r²SCAN gives Co₃Si in Pmmn a d_NN(Co–Co) of 2.42 angstrom and a closest Co–Si contact distance of 2.42 angstrom.
r2SCAN+U predicts that MgCoTeO₆ in P312 has a closest Co–O contact distance of 1.87 angstrom, a closest Te–O contact distance of 1.92 angstrom and a closest Mg–O contact distance of 2.13 angstrom.
r²SCAN predicts that Sr₂Zn₆In in P3̄m1 has a d_NN(Zn–Zn) of 2.57 angstrom, a closest Zn–In contact distance of 2.91 angstrom and a closest Sr–Zn contact distance of 3.25 angstrom.
r²SCAN gives La₂InO₂ in I4/mmm a closest La–O contact distance of 2.38 angstrom and a closest La–In contact distance of 3.72 angstrom.
r2SCAN+rVV10 gives YSc₄Sb₅ in Immm a closest Sc–Sb contact distance of 2.92 angstrom and a closest Y–Sb contact distance of 2.97 angstrom.
r²SCAN predicts that Sc₄Pt₂CuAu in R3̄m has a closest Sc–Pt contact distance of 2.76 angstrom, a closest Sc–Cu contact distance of 2.82 angstrom and a closest Sc–Au contact distance of 2.87 angstrom.
r2SCAN+rVV10 gives Ce2Pb3Bi3 in Pmmm a closest Ce–Bi contact distance of 3.41 angstrom, a closest Pb–Bi contact distance of 3.41 angstrom and a d_NN(Pb–Pb) of 3.41 angstrom.
r²SCAN predicts that ScHfPt6 in P4/mmm has a closest Hf–Pt contact distance of 2.82 angstrom, a d_NN(Pt–Pt) of 2.82 angstrom and a closest Sc–Pt contact distance of 2.82 angstrom.